Calculated properties

Task: estimate the r²SCAN result for BaSrZn2O2Te2 [P3m1].
Answer: bulk over shear modulus 1.98, longitudinal sound speed 3.91 km/s, transverse sound speed 2.14 km/s, mean sound speed 2.39 km/s, Debye temperature 244 K and minimum lattice thermal conductivity 0.54 W/(m K)

Task: estimate the r²SCAN+rVV10 result for AgKCsBr₃ [P2₁/m, #11].
Answer: volume 36.7 Å³/atom

Task: estimate the r²SCAN+rVV10 result for AlCuBa [P4/nmm, #129].
Answer: electrons per atom (filled shells, Ba 5p) 6.0, band centre from the Fermi level (filled shells, Ba 5p) -14.00 eV, electrons per atom (filled shells, Cu 3d) 9.8, band centre from the Fermi level (filled shells, Cu 3d) -3.32 eV, electrons per atom (filled shells, Al 3p) 2.6 and band centre from the Fermi level (filled shells, Al 3p) -2.79 eV

Task: estimate the r²SCAN result for PdRh₄Ca₂As₃ [P-4m2, #115].
Answer: colour CIELAB (L*) 77, colour CIELAB (a*) 2, colour CIELAB (b*) 3 and colour CIELAB (C*) 4

Q: What does evGW@r²SCAN give for PbSnS2 [Amm2] (+2% biaxial strain in the (001) plane, other dimensions held) (remark: doubtful: the k-points may have missed a band edge, or a crossing of bands)?
A: The calculated band gap is 1.22 eV.
Experiment gives unstrained PbSnS2 (Pnma) an optical gap of 1.05 eV.

Q: What does r²SCAN+rVV10 give for RaP₂F₁₂ [P1, #1]?
A: The formation energy is -3.17 eV/atom.

Q: What does r²SCAN give for Ruddlesden-Popper Al₂Gd₂SrO₇?
A: The energy above hull is 0.0 meV/atom, the cohesive energy is 6.58 eV/atom and the density is 6.96 g/cm³.

Task: estimate the HSE06+SOC result for electron carriers in wulfenite (lead molybdate).
Answer: Seebeck coefficient at 600 K (doping 1e+18 per cm³) -716 μV/K, Seebeck coefficient at 600 K (doping 1e+19 per cm³) -518 μV/K, Seebeck coefficient at 600 K (doping 1e+20 per cm³) -319 μV/K and Seebeck coefficient at 600 K (doping 1e+21 per cm³) -124 μV/K